Simulation summary

PBEsol run on Co4Pd3Ni (Immm) finished: cell volume per atom = 12.1 A^3/atom
LDA run on rock-salt InAs (Fm-3m), -1% biaxial strain in the (001) plane finished: calculated VBM–CBM gap = 0.00 eV [experiment: unstrained InAs (zinc blende, F-43m): band gap = 0.36 eV]
r2SCAN run on GaTi4SiC2 (P-6m2) finished: interband contribution to ε_2 at 3 eV = 13, interband contribution to ε_2 at 5 eV = 12
MACE-MPA-0 (machine-learned potential) run on CuTi4 (I4/m) finished: min. optical phonon freq. at Γ (imag. as negative) = 88.93 cm⁻¹
PBEsol+DMFT run on MnCuAs (P4/nmm), under biaxial strain of -3% in the (001) plane (remark: not the ground state) finished: maximum long-time d-shell magnetic moment in the paramagnetic phase = 2.551 Bohr magnetons, largest instantaneous d-shell moment m_inst = 2.955 Bohr magnetons
r²SCAN+rVV10 run on beta-pyrochlore W2CsO6 finished: ħω_p,a = 1.01 eV, plasma frequency along the b axis = 1.01 eV, Drude plasma frequency for E ∥ c = 1.01 eV, maximum directional plasma frequency ω_p,max = 1.01 eV
r²SCAN+rVV10 run on SnBa2CsS4Cl (P21/c) finished: E_form = -1.87 eV/atom
r²SCAN+rVV10 run on In3Bi3S8 (R-3m) finished: principal component of the electric field gradient at the bismuth site = -19.9 ×10²¹ V/m², η_Q(Bi) = 0.18, Bi quadrupolar coupling magnitude = 203 MHz, Bi NQR frequency ν_NQR (highest line) = 33.8 MHz
r²SCAN with HSE06 band edges run on CsSmC2O6 (C2/c), Zr substituting for Sm (Zr(Sm)) (remark: 4f levels left out) finished: charge-state transition level (+/0) referenced to the VBM = 4.30 eV, donor ionization energy (+/0) = 1.75 eV
r2SCAN run on PdZn2F8 (C2/m) finished: elastic modulus c46 = -4.9 GPa
r²SCAN shifted to the HSE06 gap run on CuNa5F8 (Cmmm) finished: refractive index along the a axis at 589 nm = 1.42, refractive index along the b axis at 589 nm = 1.42, refractive index for 589 nm light polarised parallel to the c-axis = 1.44
r²SCAN+rVV10 run on Be4TeS3 (I-42m), (110)-oriented surface finished: surface energy = 0.69 J/m2
r2SCAN run on Zn4Au3CuLa2 (P-4m2) finished: Cu quadrupolar coupling magnitude = 9.36 MHz, Cu NQR frequency ν_NQR (highest line) = 4.68 MHz
r2SCAN run on RuAgZn2 (P4/mmm), on the lattice of RuCuZn2 finished: min. optical phonon freq. at Γ (imag. as negative) = 140.0 cm⁻¹, basal-plane ρ_e-ph at 300 K = 3.882 micro-ohm cm, c-axis resistivity due to electron-phonon scattering at 300 K = 8.064 micro-ohm cm, λ_ep = 0.119, electron mean free path at 300 K = 26.30 nm
r²SCAN+rVV10 with HSE06 band edges run on MgAl2O4 (100) [Fd-3m] with a CoO (100) [Fm-3m] overlayer finished: valence band offset E_v(CoO) − E_v(MgAl2O4) = 3.35 eV, conduction band offset E_c(CoO) − E_c(MgAl2O4) = -0.31 eV
r2SCAN run on PtHg4 (Im-3m) finished: DOS(E_F) = 0.21 per eV per atom
r2SCAN run on Zn2CuIr (I4/mmm) finished: CIELAB lightness = 83, a* value = 0.00, b* = 7, chroma in the CIE L*a*b* colour space = 7
r2SCAN run on YZnGa (Immm) finished: plasma energy ħω_p = 4.42 eV, rms band velocity at the Fermi level = 5.13 ×10⁵ m/s, interconnect figure of merit ρλ = 14.1 ×10⁻¹⁶ Ω m², minimum plasma frequency = 3.94 eV, largest principal value of ω_p = 4.72 eV, ρ_0λ along the best axis = 12.1 ×10⁻¹⁶ Ω m²
r2SCAN run on ZnTe, Sn migration by the interstitial mechanism, zinc-blende, charge +2 (remark: this method missed its lab check) finished: migration energy for three-dimensional diffusion = 0.99 eV
r2SCAN run on MoNbVP3 (R3), under biaxial strain of -0.8% in the (0001) plane finished: min. optical phonon freq. at Γ (imag. as negative) = 206.1 cm⁻¹
r2SCAN run on AgPt2Pd (P4/mmm) finished: Fermi-level DOS projected onto Pd 4d orbitals (per eV per Pd atom) = 1.08, Fermi-level DOS projected onto Pt 5d orbitals (per eV per Pt atom) = 1.09, Fermi-level DOS projected onto Ag 4d orbitals (per eV per Ag atom) = 0.10
r²SCAN+rVV10 shifted to the HSE06 gap run on Rh3SBr7 (P3m1) finished: calculated absorption edge offset above E_g = 0.09 eV, photon energy at which the direct absorption coefficient reaches 10 μm⁻¹ = 2.48 eV, direct absorption coefficient at 589 nm = 0.00 per μm, ideal solar cell efficiency η (thickness L = 0.5 μm, direct absorption) = 17.2 %
r2SCAN run on SiO2 (P-1) finished: average atomic basin volume of silicon from Bader analysis = 2.7 Å³, average atomic basin volume of oxygen from Bader analysis = 18.5 Å³
r2SCAN run on Rh5Ti2As (Pbam) finished: interband contribution to ε_2 at 0.5 eV = 54, interband contribution to ε_2 at 0.75 eV = 47, interband contribution to ε_2 at 1 eV = 35, interband contribution to ε_2 at 1.25 eV = 31, interband contribution to ε_2 at 1.5 eV = 30, interband contribution to ε_2 at 2 eV = 31
r²SCAN+rVV10 run on amorphous B57N38H5 at 3.420 g/cm³ (remark: a learned potential made the glass; the glass is under strong stress; this method failed its lab check; its conductivities tend to be low) finished: thermal conductivity at 100 K from Allen-Feldman theory = 0.513 W/m·K, thermal conductivity at 150 K from Allen-Feldman theory = 1.03 W/m·K, thermal conductivity at 200 K from Allen-Feldman theory = 1.56 W/m·K, thermal conductivity at 250 K from Allen-Feldman theory = 2.04 W/m·K, thermal conductivity at 400 K from Allen-Feldman theory = 3.07 W/m·K, thermal conductivity at 500 K from Allen-Feldman theory = 3.47 W/m·K
r2SCAN run on CoCuF4 (Cmmm), 1 + 1 superlattice finished: N(E) within ~0.4 eV of E_F = 0.295 states/eV per atom, electron spin polarization in an energy window around E_F = -99.95 %, maximum local spin moment = 2.824 Bohr magnetons
r²SCAN+SOC run on ZnCu2SiSe2S2 (C2) finished: magnitude of the valence-band spin splitting = 0.00 meV, k-linear spin-splitting coefficient of the valence band = 0.08 eV Å, conduction band spin-splitting energy = 0.00 meV, conduction-band spin-splitting constant α = 0.09 eV Å
HSEsol run on TaFe2 (P63/mmc) finished: unit-cell edge length a = 4.892 Å, lattice parameter c = 7.929 Å [experiment: a = 4.81, c = 7.86 Å (C14)]
vdW-DF3-opt1 run on AlFeGe (P4/nmm) finished: bulk modulus B = 140 GPa
LDA run on ZnAg2Mg (P4/mmm), at the lattice parameters of MgAg2Sn finished: N(E) within ~0.2 eV of E_F = 0.298 states/eV per atom
r2SCAN run on Au2Pd3Ti2 (C2/m) finished: number of electrons in occupied 3d states per Ti atom = 2.8, Ti 3d-band center vs. E_F (occupied states) = -2.41 eV, number of electrons in occupied 4d states per Pd atom = 9.3, Pd 4d-band center vs. E_F (occupied states) = -3.27 eV, number of electrons in occupied 5d states per Au atom = 9.5, Au 5d-band center vs. E_F (occupied states) = -5.30 eV
SevenNet-l3i5 (machine-learned potential) run on Ti3SiC (Pm-3m) finished: polycrystalline P-wave velocity = 7.629 km/s, polycrystalline transverse sound velocity = 4.090 km/s, Debye temperature from elastic wave velocities = 564.5 K